calcium zinc arsenate hydroxide (CaZn(AsO4)(OH)) [P2_12_12_1, orthorhombic]; r2SCAN; unit cell volume (Z = 4): 400.7 Å³; volume per atom: 11.13 Å³
Ca3PF3 [P2_1/m, monoclinic]; r2SCAN; cell volume (Z = 2): 288.6 Å³
SnZrMoSe6 [P3m1, trigonal]; rVV10; cell volume V (9 atoms): 222.4 Å³; volume per atom: 24.71 Å³
boron carbide (B4C) [Cm, monoclinic]; r2SCAN; cell volume: 216.3 Å³; number of formula units Z: 6; volume per atom: 7.210 Å³
Al4SnAs2Se [I-42m, tetragonal]; PBEsol (remark: doubtful: two programs disagree under PBEsol); cell volume (Z = 2): 395.0 Å³
europium digermanide (EuGe2) [P6/mmm, hexagonal]; r2SCAN; volume of the unit cell (Z = 1): 70.03 Å³
VCoRhGa [F-43m]; r2SCAN; unit cell volume (16 atoms): 205.6 Å³
Mo12Rh3Pb [Fm-3, cubic]; MACE-MPA-0 (machine-learned potential); conventional cell volume (Z = 4): 1023 Å³